First-principles data

| crystal | space group | method | calculated band gap with spin-orbit coupling [eV] |
|---|---|---|---|
| K4LaNp3Te8 | R-3m | r²SCAN+rVV10 | 0.59 |
| Sr₂Pt₄InBi₃ | No. 115 | r²SCAN+rVV10 | 0.00 |